Task: estimate the r²SCAN result for La3Se4 in I-43d, cubic.
Answer: density 6.45 g/cm³, energy above competing phases 18 meV/atom, cohesive energy 5.43 eV/atom and states at Fermi level 0.97 per eV per atom

Q: What does r²SCAN give for SrBON(001) in P21/c, monoclinic (top layer O, then O and Sr2B2N)?
A: The filled surface states above valence top is 0.49 eV, the empty surface states below conduction bottom is 0.35 eV and the tensile surface stress averaged over directions is -0.7 N/m.

Q: What does r²SCAN give for ZnIrHf2 in P21/m, monoclinic?
A: The resistivity times mean free path along worst axis is 28.0 ×10⁻¹⁶ Ω m².

Q: What does WC give for InY3N2 in P63/mmc, hexagonal (at 4 GPa)?
A: The density of states within about 0.4 eV of the Fermi level is 0.398 states/eV per atom.

Q: What does r2SCAN+rVV10 with HSE06 band edges give for the LaAlO3(10−14)/Rh(111) interface?
A: The electron barrier is 2.09 eV.

Task: estimate the PBEsol result for MoCu2 in I4/mmm.
Answer: elastic constant C13 181.4 GPa, elastic constant C33 231.6 GPa, elastic constant C44 127.8 GPa, Poisson's ratio (Hill average) 0.346, longitudinal speed of sound in a polycrystal 5.538 km/s and transverse speed of sound in a polycrystal 2.688 km/s

Task: estimate the HSE06 result for K4UO11C3 in C2/c, monoclinic.
Answer: theoretical band gap 4.4 eV

Task: estimate the r²SCAN result for Ag5PtMg6 in Cmmm, orthorhombic.
Answer: interband ε2 (0.5 eV) 60, interband ε2 (0.75 eV) 29, interband ε2 (1 eV) 18, interband ε2 (1.25 eV) 9.6, interband ε2 (1.5 eV) 9.3 and interband ε2 (2 eV) 13

Q: What does r2SCAN+SOC give for holes in TlBr in Cmcm?
A: The highest power factor over relaxation time (with a coefficient of at least 100 microvolt per K, 300 K) is 5.5 ×10¹⁰ W/(m K² s) and the highest power factor over relaxation time (with a coefficient of at least 100 microvolt per K, 600 K) is 24 ×10¹⁰ W/(m K² s).

Task: estimate the r2SCAN with HSE06 band edges result for the crystalline Hf3V/Al2O3 interface, with 4.5 interfacial O atoms per nm² (remark: a learned potential made the glass; doubtful).
Answer: hole barrier 5.137 eV

Task: estimate the r2SCAN+rVV10 result for LaNaBr4 in P2/c, monoclinic.
Answer: volume 34 Å³ per atom

Task: estimate the r²SCAN result for Sr3Pd4In4 in Immm.
Answer: bulk modulus 67 GPa